Calculated properties

compound, space group, case, theory, m_e* [m_e]
GaLiSiO4, Pna21, -, r2SCAN, 0.49
WLuO4Cl, P-1, -, r2SCAN, 1.70
Nb10CaO18, Pc, -, r2SCAN, 1.20
Li2KSiF8, P-1, -, r2SCAN, 10.00
ZnVO3, P-1, -, r2SCAN+U, 8.50
AgTlKCl6, C2, -, r2SCAN+rVV10, 12.00
AgCsC2, P42/mmc, -, mBJ, 0.53
Dy2PrK3O6, C2/m, -, r2SCAN, 0.73
CuK3Cl5, Ibam, -, r2SCAN+rVV10, 35.00
CsLa(SeO4)2, P-3, -, r2SCAN, 0.78
Tl2LiKO2, Cm, -, r2SCAN, 0.49
InAg2YO4, P-3m1, -, r2SCAN, 0.42
ZnPb2O2I2, C2/m, -, r2SCAN+rVV10, 0.45
C32H30Fe2N4O2, P-1, -, r2SCAN+rVV10, 14.00
AuCu2Na3C6, C2/m, -, SOGGA11, 0.45
C14H12O5, P-1, -, r2SCAN+rVV10, 9.70
Sr2NiMoO6, P21/c, -, r2SCAN+U, 3.10
Cs3ErY2S6, C2/m, -, r2SCAN+rVV10, 0.48
C6H10Cl2N4, P21/c, -, r2SCAN+rVV10, 1.80
Se2S, P1, -1.2% biaxial strain in the (001) plane, LDA, 0.43
AlH3, Fd-3m, -, r2SCAN, 0.53
Cu2AgF8, P21/c, -, r2SCAN, 15.00
HgPbCs2O4, C2, -, r2SCAN, 0.60
In2MgCu2S5, Cm, -, r2SCAN, 0.16
BiTeO3I, P21/c, -, r2SCAN+rVV10, 0.95
CuMgP, Pnma, -, r2SCAN, 0.35
K2TeS3, P21/c, -, r2SCAN+rVV10, 0.88
Zn5S4Te, I-4, -, r2SCAN, 0.17
UScCa2O6, P21/c, -, r2SCAN+U, 1.90
Ge2S3Br2, P-1, -, r2SCAN+rVV10, 1.10
NaTaO2, P63/mmc, -, LDA (VWN), 3.35
C14H20CoCuN4O12, P-1, -, r2SCAN+rVV10, 5.90